First-principles data

(112) TiFeNi4Al2 surface (space group No. 123) by r2SCAN (remark: on (112), next to Ni and Ti) -> r2SCAN energy of NH3 fragments coadsorbed on neighboring sites -1.79 eV